Calculated properties

formula	symmetry	theory	Tc for a Coulomb pseudopotential of 0.10 with 4f moments neglected [K]	Tc for a Coulomb pseudopotential of 0.16 with 4f moments neglected [K]
ErGa3	Pm-3m	r2SCAN	4.4	2.2